Computed values

[r2SCAN+rVV10] Y₂CI₂ [P-3m1, trigonal]: band gap pressure coefficient = -56.1 meV/GPa, calculated change in band gap per unit volumetric strain = 1.86 eV, calculated direct band gap deformation potential ∂Eg,dir/∂ln V = 0.84 eV, B = 33.2 GPa
[r2SCAN+U+rVV10] chromium(IV) fluoride [C2/c, monoclinic]: band gap pressure coefficient = -9.8 meV/GPa, calculated change in band gap per unit volumetric strain = 0.23 eV, calculated direct band gap deformation potential ∂Eg,dir/∂ln V = 0.31 eV, d(log moment)/d(log volume) = 0.03, B = 23.6 GPa